Simulation summary

formula, space group, theory, remark, result
AlB2-type ScB₂, -, r²SCAN, -, volume of the conventional unit cell 30.30 Å³; number of atoms in the cell 3
trigonal Zn₂PCl, #156, MACE-MPA-0+D3(BJ) (machine-learned potential), -, volume of the conventional unit cell (Z = 1) 89.04 Å³
triclinic AgGeH₂F₈, #2, r2SCAN+rVV10, -, volume of the conventional unit cell (12 atoms) 137.6 Å³
monoclinic K₂CrH₂F₈, #14, r2SCAN+U, -, volume of the conventional unit cell 352.6 Å³; number of atoms in the cell 26; volume per atom 13.56 Å³
Si5C3Ge2, I-4m2, GGA-PBEsol, -, volume of the conventional unit cell (Z = 2) 275.4 Å³
BiNbO4, I41/a, GGA-PBEsol, -, volume of the conventional unit cell 317.1 Å³; number of atoms in the cell 24
hexagonal Sn₃C₂Ge, #186, DFT-LDA, -, volume of the conventional unit cell (12 atoms) 224.2 Å³
tetragonal Ni₂AgIn, #123, SevenNet-l3i5 (machine-learned potential), -, volume of the conventional unit cell 60.14 Å³; number of formula units Z 1
MoO2, Fm-3m, r2SCAN+D3(BJ), -, volume of the conventional unit cell (Z = 4) 119.0 Å³
monoclinic MnV₄O₅, #12, r2SCAN+U, -, volume of the conventional unit cell 204.2 Å³; number of atoms in the cell 20; volume per atom 10.21 Å³
orthorhombic MgNiO₂, #47, HSE, -, volume of the conventional unit cell (Z = 1) 36.56 Å³
monoclinic Na₂SnSe₃, #9, r2SCAN+rVV10, -, volume of the conventional unit cell 719.3 Å³; number of atoms in the cell 24
Cs2HgPo2, C2/m, PET-MAD-S 1.6 (machine-learned potential), doubtful: it relaxed to a cell whose proportions differ from the given one's by over 8%, volume of the conventional unit cell (Z = 2) 514.3 Å³
trigonal GaBP₂, #156, rev-vdW-DF2, -, volume of the conventional unit cell (8 atoms) 128.0 Å³
orthorhombic Sr₂Ru₂NiIrAs₄, #21, vdW-DF3-opt2, -, volume of the conventional unit cell (Z = 2) 390.3 Å³
orthorhombic GdBS₃, #33, r²SCAN, -, volume of the conventional unit cell (20 atoms) 391.6 Å³
β-BeI₂, -, r²SCAN, -, volume of the conventional unit cell 3430 Å³; number of atoms in the cell 96
tetragonal K₂GeF₂Cl₄, #139, DFT-LDA, -, volume of the conventional unit cell 370.3 Å³; number of formula units Z 2
hexagonal PtS₂, #186, rev-vdW-DF2, -, volume of the conventional unit cell (6 atoms) 115.1 Å³
monoclinic InRuO₄, #13, r²SCAN, -, volume of the conventional unit cell (12 atoms) 139.7 Å³
monoclinic IrCo, #6, GGA-PBE, -, volume of the conventional unit cell (Z = 3) 77.57 Å³; volume per atom 12.93 Å³
C4H8AgNO3S2, P21/c, r2SCAN+rVV10, -, volume of the conventional unit cell (Z = 4) 825.4 Å³
hexagonal NbTiN₂, #174, SevenNet-l3i5 (machine-learned potential), -, volume of the conventional unit cell (Z = 3) 135.7 Å³
monoclinic Pb₈S₃Se₅, #10, GGA-PBEsol, -, volume of the conventional unit cell 438.5 Å³; number of formula units Z 1
BaCaSn, P63mc, r²SCAN, -, volume of the conventional unit cell 225.7 Å³; number of formula units Z 2; volume per atom 37.61 Å³
Ag4SeF2, I4/mmm, DFT-LDA, -, volume of the conventional unit cell (Z = 2) 270.8 Å³
monoclinic Zn₄MnSe₅, #8, r²SCAN, -, volume of the conventional unit cell 463.8 Å³; number of formula units Z 2
monoclinic Zn₂SeS, #8, PET-OMat-S (machine-learned potential), -, volume of the conventional unit cell 524.7 Å³; number of formula units Z 6; volume per atom 21.86 Å³
monoclinic SiH₂F₂·H₂O, #4, r2SCAN+D4, -, volume of the conventional unit cell (16 atoms) 190.4 Å³; volume per atom 11.90 Å³
tetragonal ScGeO, #129, MACE-MPA-0 (machine-learned potential), -, volume of the conventional unit cell (Z = 2) 95.55 Å³
rhombohedral PbSnBi₂, #160, PBE+D3(BJ), -, "volume of the conventional unit cell (hexagonal axes, Z = 3) 514.5 Å³"
orthorhombic TaZrCN, #25, r2SCAN+D3(BJ)-ATM+SOC, -, volume of the conventional unit cell 91.92 Å³; number of atoms in the cell 8